[r2SCAN] Ir1 Ti1 (Cmcm): ρλ along the worst axis = 20.6 ×10⁻¹⁶ Ω m²
[r2SCAN+rVV10] Mn1 S1 Te1 (P2/m): Mn 3d contribution to N(EF) in states per eV per Mn atom = 0.25, Te 5s contribution to N(EF) in states per eV per Te atom = 0.012, Te 5p contribution to N(EF) in states per eV per Te atom = 0.42, S 3p contribution to N(EF) in states per eV per S atom = 0.18
[r2SCAN] Ag1 Ni1 S4 (P2/c): real part of the relative permittivity at 633 nm = 5.3, absorptive part ε2 of the complex permittivity for 633 nm light = 9.3
[r2SCAN+U] SrCaCuO3 (C2/m): formation energy from the elements = -2.42 eV per atom
[r2SCAN] Al3 Cu2 Sr4 (C2/m): ρλ along the worst axis = 36.4 ×10⁻¹⁶ Ω m²
[r2SCAN] Au2 Ge3 La2 (Cmcm): 400–700 nm absorption cross section per volume of a sphere in water in the small-particle limit = 13 μm²/μm³, 700–1350 nm absorption cross section per volume of a sphere in water in the small-particle limit = 4.9 μm²/μm³
[HSE06] Ca1 Co1 O8 Te2 (Cmmm), (111)-oriented surface, top layer a half layer of CoO2, then O, from the bulk band edges: E_vac − E_CBM = 5.73 eV
[r2SCAN] Hf1 Mn2 Nb1 (I4/mmm): L* (CIELAB colour) = 84, a* = -4, yellowness (b*) = 1, C* value in CIELAB color space = 4
[r2SCAN+U] K2NaMnO4 (Fddd), (101) surface, ending in K over Na: local magnetic moment of the topmost Mn atoms = 1.54 μ_B
[r2SCAN+rVV10] Y6WO12(11-20) covered by Ta4AlC3(0001) (remark: this method failed a lab check: work of separation): work of separation = 1.39 J/m^2
[r2SCAN] Fe6 Si1 (R-3m): intraband plasma frequency = 5.29 eV, root-mean-square Fermi velocity = 4.28 ×10⁵ m/s, λ × ρ0 = 9.78 ×10⁻¹⁶ Ω m², minimum plasma energy ħω_p = 4.54 eV, highest plasma frequency ωp in any direction = 5.63 eV, resistivity–mean free path product along the best axis = 8.70 ×10⁻¹⁶ Ω m²
[r2SCAN] Ni2 Rh6 V1 (C2/m): elastic modulus c46 = 1.4 GPa
[r2SCAN] CaCuScSe3 (P21/m): elastic modulus c46 = 1.3 GPa
[r2SCAN+rVV10] As1 H1 Rb2 Sn1 (P21/m): average atomic basin volume of rubidium from Bader analysis = 30.9 Å³, average atomic basin volume of tin from Bader analysis = 36.9 Å³, average atomic basin volume of arsenic from Bader analysis = 43.5 Å³, average atomic basin volume of hydrogen from Bader analysis = 12.6 Å³
[r2SCAN] Cu1 Ge4 O12 Tb2 (P-1), at 600 K: median MFP of heat-carrying phonons = 13 nm, median velocity of the phonons responsible for heat conduction = 2.6 km s⁻¹, median lifetime of heat-carrying phonons = 4.5 ps
[isotropic Eliashberg theory in r2SCAN] In1 S4 Sc2 (Fd-3m): isotropic Eliashberg Tc = 7.5 K